| crystal | symmetry | system | functional | remark | lowest optical phonon at the zone centre (negative if imaginary) [cm⁻¹] |
|---|---|---|---|---|---|
| HfAuCoZn | F-43m | - | hybrid DFT (HSE06) | not the ground state | 131.9 |
| zinc(II) oxide (ZnO) | - | (10-10)-plane biaxial strain: -3% | DFT (LDA) | - | 77.42 |